Simulation summary

Calculations on the (010) surface of Ge3C (Imm2, orthorhombic) (11.8 Å thick) with DFT-HSE06 (remark: doubtful: it includes the strain energy of another functional's geometry) yield a surface energy of 0.1 J/m².